{"formula": "bixbyite indium oxide", "case": "Va_{In}–N_{O}", "xc": "DFT (r2SCAN)", "transition level above valence band (+4/+2) [eV]": 0.16, "transition level above valence band (+2/0) [eV]": 1.54}
{"formula": "amorphous Hf33.33O66.67", "case": "Ti_{i}, averaged over sites", "xc": "hybrid DFT (HSE06)", "remark": "this method failed its lab check; a learned potential made the glass", "transition level above valence band (+4/+3) [eV]": 2.80, "transition level below conduction band (+4/+3) [eV]": 2.86, "transition level above valence band (+3/+2) [eV]": 3.89, "transition level below conduction band (+3/+2) [eV]": 1.77, "transition level above valence band (+2/+1) [eV]": 4.46, "transition level below conduction band (+2/+1) [eV]": 1.20}
{"formula": "ordered ZrSe0.5S1.5", "sg": "#12", "case": "N_{Se}", "xc": "r²SCAN+rVV10 with HSE06 band edges", "transition level above valence band (0/-1) [eV]": 0.01, "transition level below conduction band (0/-1) [eV]": 1.33}
{"formula": "hexagonal zinc telluride", "sg": "#186", "case": "Te_{Zn}", "xc": "hybrid DFT (HSE06)", "transition level above valence band (+2/+1) [eV]": 0.11, "transition level below conduction band (+2/+1) [eV]": 2.24, "transition level above valence band (+1/0) [eV]": 0.41, "transition level below conduction band (+1/0) [eV]": 1.93, "transition level above valence band (0/-1) [eV]": 1.54, "transition level below conduction band (0/-1) [eV]": 0.81}
{"formula": "LiAlSi2O6", "sg": "#15", "case": "B_{Si}", "xc": "hybrid DFT (HSE06)", "transition level above valence band (+2/+1) [eV]": 0.56, "transition level below conduction band (+2/+1) [eV]": 6.98, "transition level above valence band (+1/0) [eV]": 0.80, "transition level below conduction band (+1/0) [eV]": 6.74, "transition level above valence band (0/-1) [eV]": 1.63, "transition level below conduction band (0/-1) [eV]": 5.91}
{"formula": "h-BN", "sg": "P63/mmc", "case": "Si on N's site", "lab value": "BN (h-BN, P63/mmc): defect level below the conduction band 1.2 eV (film, for Si, donor, approximate, measured above 700 K, temperature-dependent resistivity)", "xc": "DD-RSH-CAM", "transition level above valence band (+3/+1) [eV]": 0.84, "transition level below conduction band (+3/+1) [eV]": 5.89, "transition level above valence band (+1/0) [eV]": 3.20, "transition level below conduction band (+1/0) [eV]": 3.54, "transition level above valence band (0/-1) [eV]": 3.66, "transition level below conduction band (0/-1) [eV]": 3.08}
{"formula": "KLYF (KLiYF5)", "sg": "#14", "case": "Va_{F}, Wyckoff 4e, x = 0.04, y = 0.51, z = 0.82", "xc": "hybrid DFT (HSE06)", "transition level above valence band (+1/0) [eV]": 7.56, "transition level below conduction band (+1/0) [eV]": 2.00, "transition level above valence band (0/-1) [eV]": 8.76, "transition level below conduction band (0/-1) [eV]": 0.81}
{"formula": "RbIn5S8", "sg": "#12", "case": "In_{Rb}", "xc": "hybrid DFT (HSE06)", "remark": "further charges may be stable", "transition level above valence band (+2/0) [eV]": 1.44, "transition level below conduction band (+2/0) [eV]": 0.89}
{"formula": "Sr2InTaO6", "sg": "#12", "case": "Va_{In}", "xc": "hybrid DFT (HSE06)", "remark": "further charges may be stable", "transition level above valence band (+3/+1) [eV]": 1.22, "transition level below conduction band (+3/+1) [eV]": 4.50, "transition level above valence band (+1/-3) [eV]": 1.56, "transition level below conduction band (+1/-3) [eV]": 4.16}
{"formula": "Cd2GeSiP4", "sg": "#82", "case": "Va_{Si}", "xc": "r²SCAN with HSE06 band edges", "transition level above valence band (+2/+1) [eV]": 0.30, "transition level below conduction band (+2/+1) [eV]": 1.78, "transition level above valence band (+1/0) [eV]": 0.43, "transition level below conduction band (+1/0) [eV]": 1.65, "transition level above valence band (0/-1) [eV]": 1.57, "transition level below conduction band (0/-1) [eV]": 0.51}
{"formula": "alpha-tin selenide", "sg": "#62", "case": "Br_{Se}", "xc": "r²SCAN+rVV10 with HSE06 band edges", "remark": "further charges may be stable", "transition level above valence band (+1/0) [eV]": 1.04, "transition level below conduction band (+1/0) [eV]": 0.00}
{"formula": "Ca3B2N4", "sg": "#58", "case": "Li_{Ca}, Wyckoff position 4g (0.25, 0.24, 0)", "xc": "DD-RSH-CAM", "remark": "further charges may be stable", "transition level above valence band (0/-1) [eV]": 0.77, "transition level below conduction band (0/-1) [eV]": 3.73}
{"formula": "monoclinic gallium oxide", "case": "Sn_{Ga}–C_{O}", "xc": "PBE0", "transition level above valence band (+1/-1) [eV]": 3.56}
{"formula": "AgCu2PS4", "sg": "#121", "case": "Mg_{Cu}", "xc": "DD-RSH-CAM", "transition level above valence band (+1/-1) [eV]": 2.33, "transition level below conduction band (+1/-1) [eV]": 0.61}
{"formula": "Ca2Al2Hf2O9", "sg": "#60", "case": "H_{i}", "xc": "hybrid DFT (HSE06)", "remark": "further charges may be stable", "transition level above valence band (+1/-1) [eV]": 4.47, "transition level below conduction band (+1/-1) [eV]": 2.37}
{"formula": "Al4SnSe7", "sg": "#7", "case": "H_{i}", "xc": "DD-RSH-CAM", "transition level above valence band (+1/-1) [eV]": 2.06, "transition level below conduction band (+1/-1) [eV]": 1.58}
{"formula": "Ag2CdSiTe2Se2", "sg": "#5", "case": "Al_{Si}", "xc": "r²SCAN+rVV10 with HSE06 band edges", "transition level above valence band (0/-1) [eV]": 0.10, "transition level below conduction band (0/-1) [eV]": 1.23}
{"formula": "SrMgP3O2N5", "sg": "#14", "case": "Va_{N}, Wyckoff 4e, x = 0.32, y = 0.02, z = 0.7", "xc": "DD-RSH-CAM", "remark": "further charges may be stable", "transition level above valence band (+1/0) [eV]": 3.93, "transition level below conduction band (+1/0) [eV]": 3.01, "transition level above valence band (0/-1) [eV]": 3.97, "transition level below conduction band (0/-1) [eV]": 2.97, "transition level above valence band (-1/-2) [eV]": 6.72, "transition level below conduction band (-1/-2) [eV]": 0.22}
{"formula": "alpha-quartz silica", "case": "H_{i}–Mg_{Si}", "xc": "hybrid DFT (HSE06)", "remark": "Mg_Si–H_i(-3) is lower with its parts further apart; the host may rearrange around Mg_Si–H_i(-3); Mg_Si–H_i(-3) may not be converged", "transition level above valence band (-1/-3) [eV]": 7.56, "transition level below conduction band (-1/-3) [eV]": 0.22}
{"formula": "amorphous Al2SiO5", "case": "Hf on Al's site, mean over sites", "xc": "DFT (r2SCAN)", "remark": "the same calculation in HSE06 failed its lab check; a learned potential made the glass", "transition level above valence band (+1/0) [eV]": 3.82, "transition level above valence band (0/-1) [eV]": 3.67, "transition level above valence band (+1/-1) [eV]": 3.75}
{"formula": "Pr4Ga2O9", "sg": "P21/c", "case": "Er on Pr's site, site 4e at 0.47 0.59 0.19", "xc": "r²SCAN with HSE06 band edges", "remark": "4f levels left out", "transition level above valence band (+1/0) [eV]": 0.91, "transition level below conduction band (+1/0) [eV]": 4.24}
{"formula": "ordered In0.75Al0.25P", "sg": "#215", "case": "Mg_{Al}", "xc": "r²SCAN with HSE06 band edges", "transition level above valence band (0/-1) [eV]": 0.08, "transition level below conduction band (0/-1) [eV]": 1.92}
{"formula": "disilicon dinitride oxide (Si2ON2)", "sg": "#36", "case": "Zr_{Si}", "xc": "r²SCAN with HSE06 band edges", "transition level above valence band (+1/0) [eV]": 0.52, "transition level below conduction band (+1/0) [eV]": 6.08, "transition level above valence band (0/-2) [eV]": 5.46, "transition level below conduction band (0/-2) [eV]": 1.15}
{"formula": "BaPdTeO6", "sg": "#149", "case": "Te_{i}", "xc": "hybrid DFT (HSE06)", "remark": "further charges may be stable", "transition level above valence band (+4/+3) [eV]": 0.97, "transition level below conduction band (+4/+3) [eV]": 2.35, "transition level above valence band (+3/+2) [eV]": 1.04, "transition level below conduction band (+3/+2) [eV]": 2.27, "transition level above valence band (+2/+1) [eV]": 1.65, "transition level below conduction band (+2/+1) [eV]": 1.67}
{"formula": "AuAlSe2", "sg": "#72", "case": "Si_{Al}", "xc": "hybrid DFT (HSE06)", "remark": "further charges may be stable", "transition level above valence band (+1/-1) [eV]": 1.34, "transition level below conduction band (+1/-1) [eV]": 0.70}
{"formula": "ordered Mg0.75Zn0.25O", "sg": "#215", "case": "Va_{Mg}", "xc": "r²SCAN with HSE06 band edges", "transition level above valence band (-1/-2) [eV]": 3.09, "transition level below conduction band (-1/-2) [eV]": 1.36}
{"formula": "SrAgSF", "sg": "#129", "case": "Va_{S}", "xc": "DD-RSH-CAM", "remark": "further charges may be stable; The perfect crystal gains by a distortion that a defect or a carrier set off in another calculation, so it is probably unstable at 0 K, and these numbers are for the undistorted form", "transition level above valence band (+2/+1) [eV]": 1.44, "transition level below conduction band (+2/+1) [eV]": 1.69, "transition level above valence band (+1/0) [eV]": 1.51, "transition level below conduction band (+1/0) [eV]": 1.61}
{"formula": "chalcopyrite silver gallium sulfide", "sg": "#122", "case": "Ga_{i}", "xc": "hybrid DFT (HSE06)", "remark": "further charges may be stable", "transition level above valence band (+1/0) [eV]": 2.25, "transition level below conduction band (+1/0) [eV]": 0.03}
{"formula": "Zn2GaPN4", "sg": "#82", "case": "N_{Zn}, position 2a, x/a = 0, y/b = 0, z/c = 0", "xc": "r²SCAN with HSE06 band edges", "remark": "further charges may be stable", "transition level above valence band (+1/0) [eV]": 1.53, "transition level below conduction band (+1/0) [eV]": 2.35, "transition level above valence band (0/-1) [eV]": 2.67, "transition level below conduction band (0/-1) [eV]": 1.21}
{"formula": "theta-alumina", "case": "N_{O}", "xc": "hybrid DFT (HSE06)", "transition level above valence band (0/-1) [eV]": 2.65, "transition level below conduction band (0/-1) [eV]": 3.92}
{"formula": "brannerite-type ZnV2O6", "sg": "C2/m", "case": "Zn on V's site", "xc": "r²SCAN with HSE06 band edges", "transition level above valence band (-2/-3) [eV]": 2.15, "transition level below conduction band (-2/-3) [eV]": 1.67}
{"formula": "Cs2LiAl3F12", "sg": "#166", "case": "Ba_{Cs}", "xc": "hybrid DFT (HSE06)", "transition level above valence band (+1/0) [eV]": 8.76, "transition level below conduction band (+1/0) [eV]": 0.85}